DFT results

Q: What does r2SCAN give for BeGa2S4 (space group I-4, No. 82)?
A: The unit-cell volume is 268.5 Å³ and the number of atoms in the cell is 14.

Task: estimate the r2SCAN result for Sc4MgAg3 (space group Pmmm, No. 47).
Answer: unit-cell volume (Z = 1) 164.6 Å³

Q: What does r2SCAN+U give for fingerite (Cu11V6O26)?
A: The unit-cell volume is 493.2 Å³ and the number of formula units Z is 1.

Q: What does r2SCAN+rVV10 give for KPt2Se3 (space group R-3m, No. 166)?
A: The unit-cell volume (hexagonal axes) is 895.3 Å³, the number of atoms in the cell is 36 and the volume per atom is 24.87 Å³.

Q: What does r2SCAN give for D022 NbPd3?
A: The unit-cell volume is 122.4 Å³ and the number of formula units Z is 2.

Task: estimate the PET-OMAD-S+D3(BJ) (machine-learned potential) result for SnO (space group Pmn21) (remark: doubtful: it relaxed to a cell whose proportions differ from the given one's by over 8%).
Answer: unit-cell volume 66.14 Å³, number of atoms in the cell 4 and volume per atom 16.53 Å³

Task: estimate the PET-MAD-S 1.6+D3(BJ) (machine-learned potential) result for In3Ga3P4As2 (space group P3m1, No. 156).
Answer: unit-cell volume (12 atoms) 281.4 Å³

Task: estimate the r2SCAN result for Mg3Rh3Sn (space group R3m).
Answer: unit-cell volume (hexagonal axes, Z = 3) 361.2 Å³

Q: What does HSE06 give for NaYNH (space group P4/mmm, No. 123)?
A: The unit-cell volume is 55.80 Å³ and the number of formula units Z is 1.

Q: What does PBE+U give for Li23Gd6C (space group Fm-3m, No. 225)?
A: The unit-cell volume is 2699 Å³ and the number of atoms in the cell is 120.

Task: estimate the PBEsol result for LiBa2CuAs2 (space group P-6m2, No. 187).
Answer: unit-cell volume (Z = 1) 150.6 Å³ and volume per atom 25.11 Å³

Task: estimate the PBEsol result for Zn2MgO3 (space group P-3m1, No. 164).
Answer: unit-cell volume 57.52 Å³, number of formula units Z 1 and volume per atom 9.587 Å³

Q: What does r2SCAN give for InGaAl4N2P4 (space group Cm, No. 8)?
A: The unit-cell volume is 420.3 Å³, the number of atoms in the cell is 24 and the volume per atom is 17.51 Å³.

Task: estimate the LDA result for C15 ScAl2 (space group Fd-3m, No. 227).
Answer: unit-cell volume (24 atoms) 414.4 Å³ and volume per atom 17.26 Å³

Q: What does PBE give for NbAs (space group Fm-3m, No. 225)?
A: The unit-cell volume is 147.1 Å³ and the number of formula units Z is 4.

Q: What does r2SCAN give for MgWRh2 (space group P4/mmm, No. 123)?
A: The unit-cell volume (4 atoms) is 58.98 Å³.

Q: What does PET-OMat-S (machine-learned potential) give for Al6NP5 (space group Pmm2, No. 25)?
A: The unit-cell volume (Z = 1) is 225.6 Å³ and the volume per atom is 18.80 Å³.

Q: What does PBE+U give for Ga2CrO5 (space group Cmcm, No. 63)?
A: The unit-cell volume is 360.6 Å³ and the number of formula units Z is 4.

Q: What does PBE give for NdN (space group Fm-3m)?
A: The unit-cell volume (8 atoms) is 137.7 Å³.

Task: estimate the r2SCAN+rVV10 result for In2SnO2 (space group I4/mmm, No. 139).
Answer: unit-cell volume (Z = 32) 3179 Å³

Q: What does r2SCAN give for Ba3Mn4Pb2Bi2 (space group I4/mmm, No. 139)?
A: The unit-cell volume is 689.7 Å³ and the number of formula units Z is 2.

Task: estimate the r2SCAN result for Cu2InSi (space group P21/m, No. 11).
Answer: unit-cell volume 125.3 Å³ and number of formula units Z 2

Q: What does PBEsol give for AgIn (space group Cmcm, No. 63)?
A: The unit-cell volume (Z = 4) is 162.4 Å³.

Task: estimate the HSE06 result for AgFe2IO6 (space group R3, No. 146).
Answer: unit-cell volume (hexagonal axes) 374.2 Å³ and number of formula units Z 3

Q: What does MS1 give for Ra2LaOsO6 (space group Fm-3m, No. 225)?
A: The unit-cell volume (40 atoms) is 654.3 Å³.

Q: What does LDA give for InGaBAlP4 (space group Pm)?
A: The unit-cell volume (8 atoms) is 149.3 Å³.

Task: estimate the MACE-MPA-0 (machine-learned potential) result for TiZrO4 (space group P4/nbm, No. 125).
Answer: unit-cell volume 131.3 Å³ and number of formula units Z 2

Q: What does MACE-MPA-0+D3(BJ) (machine-learned potential) give for K2LuGaO4 (space group P2/m, No. 10)?
A: The unit-cell volume is 109.9 Å³ and the number of formula units Z is 1.

Q: What does PBEsol give for CaAg2 (space group C2/c)?
A: The unit-cell volume is 267.5 Å³, the number of atoms in the cell is 12 and the volume per atom is 22.29 Å³.

Task: estimate the SevenNet-0 (machine-learned potential) result for Mg2SO (space group P4/mmm).
Answer: unit-cell volume (4 atoms) 56.92 Å³

Q: What does PBE give for Hf2TaNbC4 (space group C2/m, No. 12)?
A: The unit-cell volume (16 atoms) is 189.2 Å³.

Q: What does PET-OMat-S (machine-learned potential) give for Mn2OSe (space group I-42d, No. 122) (remark: not the ground state)?
A: The unit-cell volume (Z = 4) is 312.3 Å³.